We ran DFT-PBEsol on WMoGe2Si2 [Amm2] and found that its unit-cell volume is 169.0 Å³, its number of formula units Z is 2 and its volume per atom is 14.08 Å³.

When orthorhombic Na$_2$TlCl$_3$ [Immm] is calculated with DFT-HSE06, the conventional cell volume (Z = 2) is 324.3 Å³ and the volume per atom is 27.02 Å³.

We ran DFT-PBEsol on hexagonal LuGaO$_3$ [P6$_3$/mmc] and found that its cell volume is 117.0 Å³ and its number of atoms in the cell is 10.

When tetragonal Ta$_3$Si [I-4] is calculated with DFT-r2SCAN, the volume of the conventional unit cell (32 atoms) is 538.1 Å³.

When monoclinic NiRuRh [C2/m] is calculated with DFT-r2SCAN, the volume of the unit cell is 151.4 Å³ and the number of atoms in the cell is 12.

When WMnFeAl [F-43m] is calculated with SCAN, the conventional cell volume is 194.4 Å³ and the number of atoms in the cell is 16.

We ran DFT-r2SCAN on monoclinic Li$_3$In$_2$Se$_4$F [Cm] and found that its unit cell volume is 937.6 Å³ and its number of formula units Z is 4.

When orthorhombic C$_{14}$H$_9$I [Pnma] is calculated with rVV10, the volume of the conventional unit cell (96 atoms) is 1060 Å³.

We ran rev-vdW-DF2 on monoclinic NbWTe4 [Cm] and found that its unit cell volume is 309.7 Å³, its number of formula units Z is 2 and its volume per atom is 25.81 Å³.

When trigonal LaYCu$_2$Si$_2$ [P-3m1] is calculated with optB86b-vdW+U, the cell volume V is 118.1 Å³ and the number of atoms in the cell is 6.

When tetragonal HfSnO$_4$ [I-4m2] is calculated with DFT-r2SCAN, the volume of the conventional unit cell is 166.6 Å³ and the number of formula units Z is 2.

We ran DFT-r2SCAN on BaBe2Si2O7 [Pmn21] and found that its cell volume V (Z = 2) is 267.8 Å³ and its volume per atom is 11.16 Å³.

When monoclinic TaNb$_2$Cu$_2$Al$_7$ [Cm] is calculated with DFT-PBEsol, the volume of the conventional unit cell is 366.0 Å³ and the number of atoms in the cell is 24.

When cubic LaFeF$_6$ [Fm-3m] is calculated with r²SCAN+U, the volume of the unit cell (Z = 4) is 623.0 Å³.

When CsRb3Se2 [P-4m2] is calculated with DFT-r2SCAN, the unit cell volume is 271.3 Å³ and the number of formula units Z is 1.

When LaPtP [I41md] is calculated with DFT-r2SCAN, the unit cell volume (Z = 4) is 254.6 Å³.